Computed values

P2TeO7 [P-1]; r²SCAN+rVV10; total spin moment: 0.00 μB per formula unit